Computed values

r²SCAN predicts that NbSi (Cmcm) has a superconducting gap variation over the Fermi surface (r2SCAN) of 99 %, an intrinsic coherence length ξ0 from r²SCAN of 73 nm, a λL (clean limit, r2SCAN) of 49 nm, a r2SCAN-calculated λ × mean-squared phonon energy of 366 meV², an Allen-Dynes logarithmic average frequency ωln calculated with the r2SCAN functional of 12.9 meV and a clean-limit depairing current density of 58.25 MA/cm².
r²SCAN predicts that rhombohedral LaIrPd2Al4 (R-3m) has a Vzz(La) of 4.70 ×10²¹ V/m², an electric field gradient asymmetry η at the lanthanum nucleus of 0.00, an absolute value of eQV_zz/h at the lanthanum nucleus of 23.4 MHz, a highest ν_NQR(La) of 5.01 MHz, a Vzz(Pd) of -2.88 ×10²¹ V/m² and an electric field gradient asymmetry η at the palladium nucleus of 0.00.
GGA-PBEsol gives the rhombohedral Al5GeP4(11-23) surface (R3m) an E_surf of 0.90 J/m2.
r²SCAN with HSE06 band edges predicts that F on S's site in Ag2Al2Se3S (C2) (in the growth that favours it most) has a midgap formation energy of 1.61 eV.
r²SCAN gives orthorhombic Ba3Mg2Sn9 (Immm) a Vzz(Mg) of -0.39 ×10²¹ V/m², an electric field gradient asymmetry η at the magnesium nucleus of 0.70, an absolute value of eQV_zz/h at the magnesium nucleus of 1.88 MHz and a highest ν_NQR(Mg) of 0.521 MHz.
r²SCAN predicts that tetragonal Ta2NbW (P4/mmm) has a Vzz(Ta) of 11.4 ×10²¹ V/m², an electric field gradient asymmetry η at the tantalum nucleus of 0.88, an absolute value of eQV_zz/h at the tantalum nucleus of 874 MHz, a highest ν_NQR(Ta) of 172 MHz, a Vzz(Nb) of 0.28 ×10²¹ V/m² and an electric field gradient asymmetry η at the niobium nucleus of 0.00.
r²SCAN gives the (100) surface of PbAl2O4 (Ama2) (ending in AlO over O, from the bulk band edges) a conduction band minimum below the vacuum level of 2.74 eV.
r²SCAN predicts that the HT-clinoenstatite magnesium metasilicate(010) surface (terminated by half a layer of O over Mg, from the bulk band edges) has a surface ionization potential (IP) of 7.95 eV.
GGA-PBEsol predicts that Rb2LiAlF6 (P-3m1) has an electron band mass of 0.52 m_e.
In experiments on GaSe (phase not stated), the surface ionisation energy is 5.4 eV. HSE predicts that the δ-gallium(II) selenide(0001) surface (terminated by Se over Ga, from the bulk band edges) has a surface ionization potential (IP) of 5.49 eV.
r²SCAN+rVV10 shifted to the HSE06 gap gives cubic Nd3Au3Sb4 (I-43d) a direct absorption coefficient at 589 nm of 76 per μm and a η_max of an ideal 0.5 μm thick solar cell (direct transitions only) of 22.3 %.
r²SCAN gives rhombohedral Ba2La2ZnW2O12 (R-3) (remark: without LO-TO splitting) a highest optical phonon frequency at Γ of 837 cm⁻¹.